Ra5Si2N6 [P212121], potassium on the radium site | r²SCAN, against HSE06's band edges | deepest defect transition level, from the nearer of the VBM and CBM 0.53 eV | dopant acceptor level above the VBM 0.53 eV
MgZnSn2As4 [I-4], aluminum on the tin site | a hydrogen-like model (on r²SCAN+rVV10's band mass) (remark: a hydrogen-like estimate) | deepest defect transition level, from the nearer of the VBM and CBM 0.02 eV | aluminum acceptor ionization energy 0.02 eV
TeSO4 [Cc], Cu on Te's site | r²SCAN, against HSE06's band edges | deepest defect transition level, from the nearer of the VBM and CBM 1.31 eV
Ba3Ge2Se7 [P21/c], potassium on the barium site | r²SCAN+rVV10, against HSE06's band edges | deepest defect transition level, from the nearer of the VBM and CBM 0.50 eV | acceptor ionization energy ΔE_A from the valence band edge 0.50 eV